Simulation summary

SbNiO3 [Pnma, orthorhombic] / r2SCAN (remark: not the ground state; doubtful: the cells may be in different spin or electronic states, so their differences needn't come from the stated change) / cell volume (20 atoms): 219.7 Å³
HfZr2TiO8 [C222, orthorhombic] / MACE-MPA-0 (machine-learned potential) / volume of the conventional unit cell: 336.4 Å³ / number of atoms in the cell: 24 / volume per atom: 14.01 Å³
Ca2PtO4 [P-62m, hexagonal] / HSE06 / conventional cell volume: 254.5 Å³ / number of formula units Z: 3
CaAl2P2 [R-3m, rhombohedral] / PBEsol / unit cell volume (hexagonal axes, 15 atoms): 315.4 Å³